Calculated properties

## BeSO4 (I-4)
DFT-PBEsol results
me*: 0.61 m_0

## ilmenite-type MgGeO3 (R-3)
BLYP results
me*: 0.34 m_0